DFT results

LiFeVO4 (P4_322); r2SCAN+U; magnetization M 0.57 μ_B/atom
BiBr (P-1), Pb substituting for Bi (site 1 of 4), 1 out of 16; LDA; theoretical energy gap between occupied and unoccupied states 0.000 eV
AlWO4 (C2/m), CB electrons; HSE06 + spin-orbit coupling; peak relaxation-time-normalized power factor at 300 K 16 ×10¹⁰ W/(m K² s); peak relaxation-time-normalized power factor at 600 K 27 ×10¹⁰ W/(m K² s); peak relaxation-time-normalized power factor at 900 K 33 ×10¹⁰ W/(m K² s)
BiIn2Se4 (P4/nnc); r2SCAN+rVV10; root mean square atomic displacement (Bi, ∥ c, 298 K) 0.124 Å; rms thermal displacement of Bi atoms normal to the c axis at 298 K 0.125 Å; root mean square atomic displacement (In, ∥ c, 298 K) 0.098 Å; rms thermal displacement of In atoms normal to the c axis at 298 K 0.146 Å; root mean square atomic displacement (Se, ∥ c, 298 K) 0.128 Å; rms thermal displacement of Se atoms normal to the c axis at 298 K 0.125 Å
BiCo(PO4)2 (P-3m1); r2SCAN+U; hole effective mass in the ab plane 3.4 m_e; mh* along c 4.0 m_e
MnScO3 (P6_3cm); r2SCAN+U; B/G 2.40; P-wave velocity VP 8.10 km s⁻¹; speed of sound (transverse waves) 4.19 km s⁻¹; mean sound velocity vm 4.69 km s⁻¹; Debye temperature θD 628 K; minimum lattice contribution to the thermal conductivity 1.9 W/(m K)
Ni2InS3 (P-3m1); r²SCAN; magnitude of e²qQ/h at the S site 7.11 MHz; highest pure quadrupole resonance frequency of sulfur 4.03 MHz
Li3Hf9N11 (P63mc); r²SCAN; mean atomic volume 11.2 Å³/atom
rosiaite-type MnSb2O6, T = 600 K; r2SCAN+U; frequency below which phonons contribute 50% of κL 83 1/cm; frequency below which phonons contribute 90% of κL 292 1/cm
ordered UOI0.5Br0.5 (P4mm); r2SCAN+rVV10; first-neighbor distance r(U–O) 2.36 Å; first-neighbor distance r(U–Br) 3.20 Å; first-neighbor distance r(U–I) 3.36 Å
IrSF (P3m1), 2 GPa; vdW-DF-C09; lowest zone-center optical phonon frequency (negative if imaginary) 253.3 1/cm
GeSbP (Pm); r2SCAN+rVV10; electron effective mass m* 0.36 m_e
LaAlGa2O6 (R-3); PBEsol; static relative permittivity 15.2
stannite-type Cu2CdSnTe4, Pb substituting for Cd, 1 out of 4; r2SCAN+rVV10; net spin magnetization integrated over the cell 0.000 μ_B; largest on-site spin moment 0.000 μ_B
Na3Y3TeS8 (R-3m); r²SCAN; electron effective mass m* 0.49 m_e
Ti2GaB2 (Cmmm); r²SCAN; mean Bader charge on titanium atoms 1.36 e; mean Bader charge on gallium atoms -0.61 e; mean Bader charge on boron atoms -1.05 e
CsAgSnBr4 (P2_1/m); r2SCAN+rVV10; theoretical Eg 2.78 eV
PbAmF7 (P2_1); r²SCAN; hull distance 36 meV per atom; cohesive energy 4.19 eV atom⁻¹; D_calc 6.39 g/cc; DFT+SOC formation energy -2.924 eV atom⁻¹
Mg2Ni3Sn (P6_3/mmc); r²SCAN; imaginary dielectric function ε2 (interband only) at 0.5 eV 111; imaginary dielectric function ε2 (interband only) at 0.75 eV 72; imaginary dielectric function ε2 (interband only) at 1 eV 44; imaginary dielectric function ε2 (interband only) at 1.25 eV 30; imaginary dielectric function ε2 (interband only) at 1.5 eV 22; imaginary dielectric function ε2 (interband only) at 2 eV 12
P63mc ZnS(0001)A [4H polytype] on P63mc MgTe(10-10); r2SCAN+rVV10 with HSE06 band edges; Ev(ZnS) - Ev(MgTe) -0.667 eV; Ec(ZnS) - Ec(MgTe) -0.338 eV
VO(PO4) (P4/n), T = 300 K; r2SCAN+rVV10; 50% thermal conductivity accumulation frequency at 100 nm grain size 107 1/cm; 90% thermal conductivity accumulation frequency at 100 nm grain size 385 1/cm
Zr3Pd4Ge4 (Immm); r²SCAN; D_calc 8.77 g/cc; energy above the lowest-energy combination of other phases 51 meV per atom; cohesive energy 5.26 eV atom⁻¹; DOS(EF) 0.22 per eV per atom
CTGS (Ca3Ga3TaSi2O14), hole-type charge carriers; HSE06 + spin-orbit coupling (remark: The holes are so heavy that they may hop rather than move in bands, which the calculation assumes); thermopower at 900 K for a doping level of 1e+18 cm⁻³ 878 μV/K; thermopower at 900 K for a doping level of 1e+19 cm⁻³ 679 μV/K; thermopower at 900 K for a doping level of 1e+20 cm⁻³ 481 μV/K; thermopower at 900 K for a doping level of 1e+21 cm⁻³ 282 μV/K
HfNbSi2 (Pmc2_1); r²SCAN; L* 76; a* 1; b* value 3; CIELAB chroma C* 3
MnPd14Al (P4/mmm); r²SCAN; hull distance 11 meV per atom; cohesive energy 4.28 eV atom⁻¹; D_calc 11.02 g/cc
MnGe2O6 (C2/c); r2SCAN+U; electron m* at 7° relative to the a axis 3.1 m_e; electron mass parallel to the b-axis 6.2 m_e; electron effective mass me* at 7° from the (001) normal 8.2 m_e
BiHfGe2O8 (I-4m2); r²SCAN; mean Bader charge on bismuth atoms 2.36 e; mean Bader charge on hafnium atoms 2.81 e; mean Bader charge on germanium atoms 2.46 e; mean Bader charge on oxygen atoms -1.26 e
CsZnIn2As3 (P4_2/mmc); r2SCAN+rVV10, harmonic; minimum optical phonon frequency at q = 0 (r2SCAN, imaginary given as negative) 37 1/cm; highest zone-centre mode frequency from r²SCAN, neglecting LO–TO splitting 257 1/cm; r2SCAN minimum phonon frequency ω_min over cell-doubling modes (< 0 if imaginary) 27 1/cm; softest unstable phonon frequency calculated with the r2SCAN functional (negative, or 0 if there is none) 0 1/cm; upper limit of the r2SCAN phonon spectrum 257 1/cm; first moment of the normalized r2SCAN phonon density of states 126 1/cm
BiSb3SeTe5, sheet, +4% uniaxial strain in its plane, at right angles to a shortest lattice vector; rSCAN (remark: doubtful); ionization potential 5.25 eV
NbTaCo (Imma), cell parameters taken from NbTaV; WC; average DOS within approximately ±0.2 eV of the Fermi level 1.396 states/eV per atom; spin polarisation in the vicinity of the Fermi level -2.10 %; largest on-site spin moment 0.375 μ_B
NaCu(SO4)F (C2/c); r2SCAN and HSE06; frequency ω of the strongest infrared-active mode 1106 1/cm; band strength A of the most intense IR absorption 958 km/mol; total infrared intensity 3861 km/mol; highest polar LO phonon frequency 1227 1/cm
Mg17Al11Si (Cm); r²SCAN; mean Bader charge on magnesium atoms 1.37 e; mean Bader charge on aluminum atoms -1.86 e; mean Bader charge on silicon atoms -2.72 e